DFT results

According to r²SCANh, Th$_{3}$Si$_{2}$ (P4/mbm) has a cell volume of 257.4 Å³, a number of atoms in the cell of 10 and a volume per atom of 25.74 Å³.